Calculated properties

1. Al2BN2P [Imm2]: DFT (PBEsol) volume of the conventional unit cell 133.5 Å³, number of atoms in the cell 12
2. KIn3F4 [Pm, No. 6]: DFT (PBEsol) unit cell volume (8 atoms) 155.4 Å³
3. ordered Hf0.5Zr0.5O2 [I4_1/a, No. 88]: PET-OMAD-S (machine-learned potential) volume of the unit cell (24 atoms) 263.5 Å³
4. SnZnO2 [C2/m]: rev-vdW-DF2 volume of the conventional unit cell (16 atoms) 247.0 Å³, volume per atom 15.44 Å³
5. Si2CGe [P-4m2, No. 115]: DFT (PBE) unit cell volume 61.59 Å³, number of formula units Z 1
6. ordered Ga0.5Al0.5N [P-4m2, No. 115]: PET-MAD-S 1.6+D3(BJ) (machine-learned potential) unit cell volume (8 atoms) 86.44 Å³
7. diamond-cubic germanium [Fd-3m, No. 227]: RPBE unit-cell volume (8 atoms) 197.1 Å³, volume per atom 24.64 Å³
8. Ti2Cr [Cmcm, No. 63]: r2SCAN meta-GGA volume of the unit cell (Z = 4) 197.0 Å³, volume per atom 16.42 Å³
9. Al4PNSb2 [I-42m, No. 121]: r2SCAN meta-GGA unit cell volume 668.7 Å³, number of formula units Z 4
10. Au5In [R32, No. 155]: PET-OMat-S (machine-learned potential) unit-cell volume (hexagonal axes) 334.1 Å³, number of formula units Z 3, volume per atom 18.56 Å³
11. Hf6ZnBi2 [P-62m, No. 189]: DFT (PBEsol) unit cell volume 192.3 Å³, number of atoms in the cell 9
12. ErCrO4(OH) [P2_1/c, No. 14]: r2SCAN meta-GGA unit cell volume (64 atoms) 743.7 Å³
13. cubic cesium lead iodide: DFT (PBE) unit cell volume (5 atoms) 261.6 Å³, volume per atom 52.32 Å³
14. KSr5Mn6O18 [P6_3/mcm, No. 193]: r2SCAN meta-GGA unit-cell volume (Z = 2) 698.4 Å³
15. SrTa2H7 [I4_1md, No. 109]: r2SCAN meta-GGA conventional cell volume 362.4 Å³, number of formula units Z 4
16. Ag2CuAuF6 [P-1, No. 2]: r2SCAN meta-GGA unit-cell volume 136.0 Å³, number of formula units Z 1, volume per atom 13.60 Å³
17. bismuth phosphate [I4_1/a, No. 88]: r2SCAN meta-GGA unit-cell volume 282.0 Å³, number of formula units Z 4
18. Na2BePH [P2_1/m, No. 11]: r2SCAN meta-GGA unit-cell volume 164.2 Å³, number of atoms in the cell 10
19. Zr5AlPb3 [P63/mcm]: r2SCAN meta-GGA unit cell volume 401.0 Å³, number of atoms in the cell 18, volume per atom 22.28 Å³
20. LiHTe [Pmc2_1, No. 26]: WC unit cell volume (12 atoms) 268.3 Å³
21. antifluorite magnesium germanide: r2SCAN meta-GGA unit cell volume (12 atoms) 257.8 Å³
22. NaTaN2 [R-3m, No. 166]: DFT (PBEsol) volume of the unit cell (hexagonal axes) 141.9 Å³, number of formula units Z 3
23. bromine pentafluoride [Cmc2_1, No. 36]: HSE06+D3 (remark: doubtful: two programs disagree under rev-vdW-DF2) unit cell volume 369.2 Å³, number of formula units Z 4
24. ErGeS [P4/nmm, No. 129]: DFT (PBEsol) conventional cell volume 120.8 Å³, number of formula units Z 2